First-principles data

RhSi3P3 [P21]
functional: r2SCAN
remark: signs depend on the cell's orientation
piezoelectric strain coefficient (d34): -0.1 pC/N
piezoelectric strain coefficient (d36): -0.9 pC/N

cubic ordered Si0.5Sn0.5 [F-43m]
functional: r2SCAN
remark: doubtful
mean electron mass: 0.14 electron masses

triclinic CuFe2P3O12 [P-1]
functional: r2SCAN+U
density: 3.76 g/cm³
energy above competing phases: 41 meV/atom

orthorhombic AlHf3N [Cmcm]
functional: r2SCAN
resistivity at 300 K (a): 15 μΩ cm
resistivity at 300 K (b): 120 μΩ cm
resistivity at 300 K (c): 40 μΩ cm

cubic Mn4La3BaO12 [Im-3m]
functional: r2SCAN+U
interband ε2 (3 eV): 0.60
interband ε2 (5 eV): 3.4

orthorhombic SnCoCuSe4 [Imma], with the lattice vectors of CuCoSnS4
functional: PBEsol+DMFT
largest lasting moment of a d shell in the paramagnet: 0.095 μB
largest instantaneous moment of a d shell: 1.293 μB
mass enhancement of the quasiparticles: 1.125

Nd2Co(SO4)2(TeO3)2 [P-1]
functional: HSE06
remark: 4f levels left out
calculated least direct gap: 4.74 eV
calculated band gap with spin-orbit coupling: 4.64 eV

Pm-3m HfIr3(100) on P4/mmm NbRu(101)
functional: r2SCAN+rVV10
work of separation: 5.65 J/m²
shortest distance across: 2.44 Å
contact potential: 0.657 eV

monoclinic Fe4NiCuO8 [C2/m]
functional: r2SCAN+U
mean electron mass: 3.60 electron masses

monoclinic Y6PSe2S3 [C2/m]
functional: r2SCAN
states at the Fermi level: 0.37 per eV per atom

hexagonal SnRh2Mg4Ge [P-6m2]
functional: r2SCAN
interband ε2 (3 eV): 7.9
interband ε2 (5 eV): 8.0

monoclinic Cu4Y8SrBa3O20 [Pm]
functional: r2SCAN+U
energy of formation: -3.06 eV per atom